At the r2SCAN+SOC level, FeCo4 (C2/m) shows a magnetocrystalline anisotropy constant of 0.078 MJ/m³, a MCA energy of 0.0054 meV per magnetic atom, a magnetic anisotropy field H_K of 0.089 T, a magnetic hardness parameter √(K/(μ₀M_s²)) of 0.14, a theoretical maximum energy product of 150 kJ/m³ and a μ₀M_spin of 2.20 T. In the lab, Fe0.2Co0.8 (alloy) shows a saturation moment per atom of 1.95 μB.

At the r²SCAN level, tetragonal RbAg2PO4 (I-42m, no. 121) shows a V_zz(P) of 0.045 ×10²¹ V/m², an asymmetry parameter η of the P EFG tensor of 0.00, a V_zz(O) of 8.19 ×10²¹ V/m², an asymmetry parameter η of the O EFG tensor of 0.68, an absolute value of the nuclear quadrupole coupling constant of oxygen of 5.07 MHz and an O NQR frequency ν_NQR (highest line) of 1.41 MHz.

According to r2SCAN with HSE06 band edges, a Mg vacancy (V_Mg) in monoclinic Cu2MgSiSe3S (Cm, no. 8) (defect formation energy minimized over growth conditions) has a ΔH_f (E_F = E_VBM + E_g/2) of 0.51 eV.

At the GGA-PBEsol level, cubic Ca2Ge (Fm-3m, no. 225) shows a minimum optical phonon frequency ω_min at the Γ point (imaginary modes negative) of 159.5 cm⁻¹, a κ_l,avg (300 K) of 5.369 W/mK and an orientation-averaged phonon thermal conductivity at 300 K for isotopically pure material of 5.535 W/mK.

According to r2SCAN+rVV10, P4_2/nmc ZrO2(100)/F-43m CdTe(110) has a work of interfacial separation of 0.68 J m⁻², a shortest interatomic distance across the interface of 2.23 Å and an interface dipole (ID) of -0.99 eV.

At the r2SCAN+rVV10 level, monoclinic C12H16CaCl2N4O4 (C2/c, no. 15) shows a V_zz(Ca) of -2.43 ×10²¹ V/m², an asymmetry parameter η of the Ca EFG tensor of 0.04, an absolute value of the nuclear quadrupole coupling constant of calcium of 2.40 MHz, a Ca NQR frequency ν_NQR (highest line) of 0.514 MHz, a V_zz(Cl) of -2.17 ×10²¹ V/m² and an asymmetry parameter η of the Cl EFG tensor of 0.65.

At the r²SCAN level, monoclinic SrIrO3 (C2/c, no. 15) shows a 4d-projected local density of states at the Fermi level per eV per strontium atom of 0.039, a 5d-projected local density of states at the Fermi level per eV per iridium atom of 1.09 and a 2p-projected local density of states at the Fermi level per eV per oxygen atom of 0.22.

According to r2SCAN+rVV10, Pm-3m CoGa(110)/Fm-3m VN(100) has a work of interfacial separation of 1.80 J m⁻², a shortest interatomic distance across the interface of 1.89 Å and a contact potential of 1.22 eV.